Computed values

Compound & Space group & Theory & CIE 1976 lightness & a* (CIELAB colour) & Colour coordinate b* & Chroma C* \\
\hline
MgPd$_2$Zn$_2$Ga$_2$ & R$\bar{3}$m, rhombohedral & r²SCAN & 84 & -1 & 4 & 4 \\